In the lab, MnO2 (β, P42/mnm) shows a band gap of 0.26 eV. According to DFT-HSE06, manganese(IV) oxide (MnO2) in P42/m has a calculated Eg^dir of 3.26 eV.

According to DFT-r2SCAN, Ag2HfS3 in Cmce has a convex hull distance ΔE_hull of 7 meV per atom, an atomization energy per atom of 4.45 eV per atom, a theoretical density of 6.68 g/cm3 and a spin-orbit-corrected formation energy per atom of -0.954 eV per atom.